{"compound": "Mg2ZrS3O", "space_group": "Cm", "method": "r²SCAN", "V/N [Å³ per atom]": 21.3}
{"compound": "Zr8Mn", "space_group": "I4/mmm", "method": "r²SCAN", "V/N [Å³ per atom]": 22.5}